## Sc4SbTeSeS (P2/m, no. 10)
optB88-vdW results
density of electronic states g(E) within roughly 0.2 eV on either side of the Fermi level: 0.532 states/eV per atom

## 4H-carborundum, Sc incorporated on the C sublattice, site 2b at 1/3 2/3 0.44
DD-RSH-CAM results
remark: further charges may be stable
transition level ε(0/-1) measured from the VBM: 3.05 eV
transition level ε(0/-1) measured down from the CBM: 0.30 eV
experimental value: SiC (6H, P63mc): defect level above the valence band 0.55 eV (for Sc, acceptor, thermal ionisation energy, one of two values, Hall or admittance spectroscopy)

## Ge3O4 (P2_1/c, no. 14), +1.5% uniaxial strain along [001], other dimensions held
HSE06 results
calculated Eg: 3.24 eV

## Cr2ZrS4 (C2/m, no. 12), (001)-oriented surface, 16.2 Å film
BEEF-vdW results
total magnetic moment per atom: 0.87 μB per atom

## CaNiSn (P4/nmm, no. 129), -2% uniaxial strain along [001]
TPSS results
calculated Eg: 0.00 eV

## Cs6SBr4 (R-3c, no. 167)
r²SCAN+rVV10 results
cell volume per atom: 44.6 Å3/atom

## NiPbF6 (R-3, no. 148), Sn incorporated on the Pb sublattice, 1 in 4
BEEF-vdW results
cell spin magnetic moment: 7.998 Bohr magnetons
maximum spin magnetic moment on a single atom: 1.691 Bohr magnetons

## VWN2 (P-62m, no. 189)
PBEsol+DMFT results
calculated Eg: 0.00 eV

## La2Co3NiAs4 (P-4m2, no. 115)
r2SCAN results
total magnetic moment per atom: 0.00 μB per atom

## PdCoO2 (01-12)/CdBr2 (0001) [4H polytype] interface
r²SCAN+rVV10 results
closest atomic contact across the interface: 2.91 Å
interfacial dipole energy: 0.35 eV

## C2H4N2S2 (P21/c), at 1 GPa
DD-r²SCANH results
calculated Eg: 4.08 eV

## Fr8AmO6 (R-3, no. 148)
r²SCAN+rVV10 results
PDOS(EF) of americium 6d orbitals per eV per atom of Am: 0.00
PDOS(EF) of americium 5f orbitals per eV per atom of Am: 0.75
PDOS(EF) of oxygen 2p orbitals per eV per atom of O: 0.070

## Gd2MoO6 (P2_12_12_1, no. 19), temperature: 300
HSE06 results
four-phonon scattering fraction for heat-carrying phonons at 300 K (BTE, HSE06): 4.0 %
phonon mean free path at which the normalized cumulative κL reaches 0.5 (BTE with HSE06, T = 300 K): 40.3 nm

## CaFe4B4 (P4_2/n, no. 86)
r2SCAN results
maximum ρλ over the transport axes: 177 ×10⁻¹⁶ Ω m²

## Ta2Pt3S8 (Pbam, no. 55)
r2SCAN results
electron density-of-states effective mass: 1.1 m₀
conduction-band effective DOS at 300 K: 3.1e+19 cm⁻³
energy distance from the lowest conduction band to the next: 0.00 eV
hole effective mass mp*: 1.3 m₀
valence-band density-of-states effective mass: 2.2 m₀
effective density of states for holes at T = 300 K: 8e+19 cm⁻³

## La7Pt2Au2 (Imm2, no. 44)
r2SCAN results
density of states at the Fermi level: 0.95 per eV per atom

## Bi6SiTe10 (R-3m, no. 166)
r²SCAN+rVV10 results
remark: has imaginary modes; without LO-TO splitting
highest phonon wavenumber at q = 0 (without LO–TO splitting): 220 cm-1

## Zr3Al3C5 (0001)/SrIn2O4 (100) stack
r²SCAN+rVV10 with HSE06 band edges results
remark: this method failed a lab check: a barrier's change between two metals on one substrate
n-type barrier height: -0.34 eV
p-type barrier height: 3.82 eV

## BaSrAu10 (Pmmm)
r2SCAN results
interband ε2 at 3 eV: 7.0
interband ε2 at 5 eV: 5.2

## 1L-WS2 supported on Au (100)
r²SCAN+rVV10 results
work of separation without relaxation: 0.654 J m⁻²
vertical separation dz at the interface: 2.781 Å
contact work function: 5.188 eV
ΔE_vac on adding the sheet: -0.492 eV

## RbSn2Cl5 (I4/mcm, no. 140), mobile electrons
r²SCAN with spin–orbit coupling results
peak τ-scaled power factor σS²/τ at 300 K: 14 ×10¹⁰ W/(m K² s)
peak τ-scaled power factor σS²/τ at 600 K: 31 ×10¹⁰ W/(m K² s)
peak τ-scaled power factor σS²/τ at 900 K: 48 ×10¹⁰ W/(m K² s)

## Ge2TeSe (R3m, no. 160)
r²SCAN and r²SCAN+rVV10 results
max. polar LO freq.: 219 cm-1

## Sc4CGa2 (I4/mmm)
PBEsol results
remark: without LO-TO splitting
highest phonon wavenumber at q = 0 (without LO–TO splitting): 557 cm-1

## YZrTe (P4/nmm, no. 129)
HISS results
calculated Eg: 0.00 eV

## ferroselite (iron diselenide), (110)-oriented surface, no spin
r2SCAN results
remark: may be polar
E_surf: 1.19 J m⁻²

## PoSe2 (C2/m, no. 12)
r²SCAN's bands fitted to HSE06's (with spin-orbit coupling) results
band gap used in the calculation (HSE06 with spin-orbit coupling): 0.49 eV

## Pd8Sb2Se (C2/m, no. 12)
r2SCAN results
N(EF) with SOC: 0.38 per eV per atom

## Y2HfIr3 (P4/mmm, no. 123)
LAK results
density of electronic states g(E) within roughly 0.2 eV on either side of the Fermi level: 0.362 states/eV per atom

## Ba2VO4 (I4/mmm, no. 139)
PBEsol results
density of electronic states g(E) within roughly 0.2 eV on either side of the Fermi level: 0.393 states/eV per atom
spin polarization near the Fermi level: 82.85 %
maximum spin magnetic moment on a single atom: 0.619 Bohr magnetons

## CsBa(CO3)2 (C2/c, no. 15)
r2SCAN results
cell volume per atom: 18.5 Å3/atom

## MnCo2Zn (P4/mmm, no. 123)
r2SCAN results
maximum ρλ over the transport axes: 46.4 ×10⁻¹⁶ Ω m²

## Cu2HgSiSe3S (Cm, no. 8)
r2SCAN results
C44: 35.3 GPa
C55: 35.9 GPa
C66: 17.3 GPa
C15: -0.4 GPa
C25: -0.5 GPa
C35: -1.6 GPa